| compound | space group | method | result |
|---|---|---|---|
| aluminum antimonide AlSb | Cmcm | PET-OMat-S (machine-learned potential) | cell volume 197.4 Å³; number of atoms in the cell 8 |
| V2Pd2GeSi | Pmc21 | DFT (PBEsol) | volume of the unit cell 168.2 Å³; number of formula units Z 2 |